tetragonal CdGeN2 (cadmium germanium nitride) (space group I-42d, no. 122), at 600 K by DFT-r2SCAN => frequency below which heat is carried (50%) 53 cm-1, frequency below which heat is carried (90%) 121 cm-1
SrCaF4 (space group I41/amd), at 600 K by DFT-r2SCAN => frequency below which heat is carried (50%) 71 cm-1, frequency below which heat is carried (90%) 230 cm-1